Calculations on the wurtzite BeO (10-10) surface (t_film = 7.0 Å) with PBEsol yield a surface ionisation energy of 7.10 eV.
With MS2, we obtain for an isolated sheet of Te2W (biaxial strain ε_∥ = -0.75%) an ionisation energy of 4.80 eV.
Calculations on the Hg2SeTe2Zn (1 0 0) surface [I-4m2] (t_film = 4.5 Å) with PBE yield a surface ionisation energy of 5.18 eV.
Calculations on an isolated sheet of ordered PtSe0.25S1.75 [P3m1] (N = 2 layers) with HSE03 (remark: doubtful) yield a surface ionisation energy of 5.93 eV.
With rev-vdW-DF2, we obtain for the wurtzite InN (10-10) surface (t_film = 6.2 Å) a surface ionisation energy of 5.44 eV.
Calculations on an isolated sheet of ordered In0.75Ga0.25Se with PBEsol (remark: doubtful) yield an ionisation energy of 5.92 eV.
Calculations on an isolated sheet of ordered Sn0.5Ge0.5S [Pmc21] (N = 2 layers) with rVV10 (remark: doubtful) yield a surface ionisation energy of 4.46 eV.
With HSE06@PBE, we obtain for the ordered Hf0.5Zr0.5O2 (0 1 0) surface [Pc] (t_film = 5.0 Å) a surface ionisation energy of 8.40 eV.
With HSE06@PBE, we obtain for the 2H-CGe (10-10) surface (d_slab = 16.9 Å, hydrogen termination) a surface ionisation energy of 4.82 eV.
With AM05, we obtain for the 2H-AlAuO2 (11-20) surface [P63/mmc] (t_film = 5.9 Å) a surface ionisation energy of 5.46 eV.
With LDA, we obtain for a (001) thin film of NSc (t ≈ 9 Å, outermost Sc atoms replaced with In) an ionisation energy of 4.35 eV.
Calculations on an isolated sheet of PtS2 (strained +1.2% along both in-plane axes) with PBE yield an ionisation energy of 6.33 eV.